Within SOGGA, Ni$_{7}$Si in Fm$\bar{3}$m, no. 225 is found to have a magnetic moment per formula unit of 2.39 μB.
Within DFT-PBEsol, BaIn$_{2}$La$_{5}$ in P4/mmm, no. 123 is found to have a magnetic moment per formula unit of 0.00 μB.
BeO$_{5}$Si$_{2}$ in Aem2, no. 39 was studied in r2SCAN+rVV10, where its magnetic moment per formula unit equals 0.00 μB.
FeRu$_{2}$ in P2$_{1}$/m, no. 11 was studied in DFT-PBEsol, where its magnetic moment per formula unit equals 0.00 μB.
Ga$_{2}$MnPt in P4/mmm, no. 123 was studied in DFT-PBEsol (remark: not the ground state), where its magnetic moment per formula unit equals 2.20 μB.
CoNiPtRu in Pmm2, no. 25 was studied in DFT-PBE (remark: another spin order may be lower), where its magnetic moment per formula unit equals 1.27 μB.
CHfTa$_{2}$ in R$\bar{3}$m, no. 166 was studied in DFT-r2SCAN, where its magnetic moment per formula unit equals 0.00 μB.
Within DFT (LDA), Na2MoCl4F2 in C2/m (remark: another spin order may be lower) is found to have a magnetic moment per formula unit of 2.00 μB.
Within r2SCAN+U, V3O5F3 in Cc is found to have a magnetic moment per formula unit of 2.00 μB.
Within DFT-r2SCAN, Ba8AgP5 in P2221 is found to have a magnetic moment per formula unit of 0.00 μB.
BFe$_{2}$ in I4/mcm, no. 140 was studied in DFT-PBE, where its magnetic moment per formula unit equals 3.69 μB.
Within DFT-r2SCAN, GeHfPd in P6$_{3}$mc, no. 186 is found to have a magnetic moment per formula unit of 0.00 μB.
Within r2SCAN+U, NaMg6NiO8 in I4/mmm is found to have a magnetic moment per formula unit of 1.00 μB.
Within r2SCAN+U, CoO$_{7}$P$_{2}$Zn in C2, no. 5 is found to have a magnetic moment per formula unit of 0.00 μB.
GePb$_{3}$Te$_{4}$ in P4/mmm, no. 123 was studied in r2SCAN+rVV10, where its magnetic moment per formula unit equals 0.00 μB.
Within DFT-r2SCAN, AuPtTh in I4/mmm, no. 139 is found to have a magnetic moment per formula unit of 0.00 μB.